We ran r2SCAN meta-GGA on La2HgO2Se2 [P42/nmc] and found that its optical dielectric constant is 6.73, its frequency of the softest optical mode at the Brillouin-zone center is 25 cm⁻¹, its highest optical phonon frequency for q → 0 including the nonanalytic term is 530 cm⁻¹ and its mean polar phonon frequency is 65 cm⁻¹.
Experimentally, K (phase not stated) has a shear modulus of 1.3 GPa (90 K, low reliability). We ran DFT-LDA on fcc K and found that its density of states N(E) averaged over approximately EF ± 0.2 eV is 0.727 states/eV per atom, its mean Fermi speed is 8.089 10⁵ m/s, its VRH shear modulus G is 1.52 GPa and its C44 is 3.22 GPa.
When ScHS [P63/mmc] is calculated with GGA-PBE, the crystal density is 3.42 g cm⁻³, the E_compound − E_competing phases is -27 meV per atom and the energy of cohesion is 4.48 eV/atom.
When CaRu2Ge2 [I4/mmm] is calculated with TPSS, the density of states N(E) averaged over approximately EF ± 0.2 eV is 0.474 states/eV per atom.
When Si2P2O [Cmc21] is calculated with GGA-PBEsol, the K0 is 36 GPa.
We ran PBEsol with the coupling to phonons on LuTl [Pm-3m] and found that its electronic specific heat coefficient γ is 6.34 mJ/(mol K²).
When Be [P63/mmc] is calculated with GGA-PBE, the ρ × λ parallel to the c axis is 25.64 10⁻¹⁶ Ω m².
When KFeTe2 [I-4m2] is calculated with r2SCAN meta-GGA, the crystal density is 4.52 g cm⁻³, the E_compound − E_competing phases is 67 meV per atom and the energy of cohesion is 3.08 eV/atom.